Simulation summary

- cubic Cu15Si4(100)/tetragonal Ba2ZrS4(001): r2SCAN+rVV10 with HSE06 band edges (remark: this method failed a lab check: a barrier's change between two metals on one substrate) barrier height ΦBn -0.53 eV, barrier height ΦBp 1.89 eV
- orthorhombic WP2(111)/orthorhombic Sb2S3(100): r2SCAN+rVV10 with HSE06 band edges (remark: this method failed a lab check: a barrier's change between two metals on one substrate) barrier height ΦBn 0.89 eV, barrier height ΦBp 0.90 eV
- Fm-3m Au(100) on Imma MgB7(010), fit 4: r2SCAN+rVV10 with HSE06 band edges (remark: this method failed a lab check: a barrier's change between two metals on one substrate) barrier height ΦBn 1.32 eV, barrier height ΦBp 0.835 eV
- NiGe(001)/Ge(001) interface with Se substituted for Ge, 1.03×10¹⁴ per cm²: hybrid DFT (HSE06) (remark: a nearly equal site gives another shift; the Fermi level reaches a band edge; an idealized interface; the same calculation in r2SCAN failed its lab check) n-type Schottky barrier height 0.50 eV, ΦBp 0.24 eV
- cubic Al(100)/tetragonal Ba3TiS5(001): r2SCAN+rVV10 with HSE06 band edges (remark: this method failed a lab check: a barrier's change between two metals on one substrate) barrier height ΦBn 0.249 eV, barrier height ΦBp 1.96 eV
- rhombohedral PtCoO2(01-12)/orthorhombic AgCu2PS4(110): r2SCAN+rVV10 with HSE06 band edges (remark: this method failed a lab check: a barrier's change between two metals on one substrate) barrier height ΦBn 1.62 eV, barrier height ΦBp 0.88 eV
- Tm contact on AlGaSb2(110): r2SCAN with HSE06 band edges (remark: this method failed a lab check: a barrier's change between two contacts on one III–V crystal; this method failed a lab check: a barrier's change between two nitrides or other such compounds on Si or Ge; 4f levels left out) barrier height ΦBn 0.19 eV, barrier height ΦBp 0.66 eV
- Pt2Ge on Ge(001): r2SCAN with HSE06 band edges barrier height ΦBn 0.72 eV, barrier height ΦBp -0.07 eV
- trigonal Ta2C(01-11)/cubic InAs(110): r2SCAN+rVV10 with HSE06 band edges (remark: this method failed a lab check: a barrier's change between two metals on one substrate) barrier height ΦBn -0.40 eV, barrier height ΦBp 0.69 eV
- a-Lu0.7Ba0.3O1.35 on a 4H-SiC substrate: r2SCAN with hybrid band edges (remark: a learned potential made the glass; this method failed a lab check: barrier for electrons) conduction-edge offset (insulator minus the semiconductor) 0.315 eV
- ScZn contact on AlN(0001): r2SCAN with HSE06 band edges (remark: this method failed its lab check) barrier height ΦBn 2.91 eV, barrier height ΦBp 2.69 eV
- HfS2 monolayer/Co(10-10) interface: r2SCAN+rVV10 with HSE06 band edges (remark: this method failed a lab check: a barrier's change between two contacts, against spectra) barrier height ΦBn 0.377 eV, barrier height ΦBp 1.676 eV